With r²SCAN, we obtain for Fe3Pd4Co (space group I4/mmm) (remark: another spin order may be lower) a magnetic moment per formula unit of 12.65 μB.